Calculations on ErAgTe2 in P-421m with PBEsol (remark: doubtful: the run may have ended in a false, metastable or unconverged electronic or spin state) yield a total magnetic moment per atom of 0.7 μB/atom.
Calculations on CsCrTe2 in R3m (at 1.5 GPa) with MN15 yield a total magnetic moment per atom of 0.8 μB/atom.
With r2SCAN, we obtain for CaFe2Ga3 in Cmcm a total magnetic moment per atom of 0.0 μB/atom.
Calculations on LiZn2V3O8 in C2/c with r2SCAN+U yield a total magnetic moment per atom of 0.0 μB/atom.
Calculations on Sr2Ga2O5 in Pbca with r2SCAN yield a total magnetic moment per atom of 0.0 μB/atom.
Calculations on plumbic oxide (PbO2) in P21/m with r2SCAN+rVV10 yield a total magnetic moment per atom of 0.0 μB/atom.
Calculations on Sc5In3 in Cmmm with r2SCAN yield a total magnetic moment per atom of 0.0 μB/atom.
With r2SCAN, we obtain for Mn2As3 in C2/m a total magnetic moment per atom of 1.2 μB/atom.